Within r2SCAN, Sr2MnZrS5 (space group Cmc21) is found to have a bulk over shear modulus of 1.69, a longitudinal sound speed of 4.55 km/s, a transverse sound speed of 2.62 km/s, a mean sound speed of 2.91 km/s, a Debye temperature of 303 K and a minimum lattice thermal conductivity of 0.67 W/(m K).

Within r2SCAN, Nb3CS3 (space group P21/m) (remark: metallic, and in good metals electrons carry most of the heat) is found to have a bulk over shear modulus of 1.47, a longitudinal sound speed of 5.98 km/s, a transverse sound speed of 3.57 km/s, a mean sound speed of 3.96 km/s, a Debye temperature of 464 K and a minimum lattice thermal conductivity of 1.1 W/(m K).

Ti5GaAl2 (space group I4/mmm, tetragonal) was studied in r2SCAN (remark: metallic, and in good metals electrons carry most of the heat), where its bulk over shear modulus equals 1.84, its longitudinal sound speed equals 6.67 km/s, its transverse sound speed equals 3.75 km/s, its mean sound speed equals 4.17 km/s, its Debye temperature equals 492 K and its minimum lattice thermal conductivity equals 1.2 W/(m K).

Within r2SCAN, HfPt5Au2 (space group I4/mmm, tetragonal) (remark: metallic, and in good metals electrons carry most of the heat) is found to have a bulk over shear modulus of 3.45, a longitudinal sound speed of 3.88 km/s, a transverse sound speed of 1.77 km/s, a mean sound speed of 2.00 km/s, a Debye temperature of 235 K and a minimum lattice thermal conductivity of 0.64 W/(m K).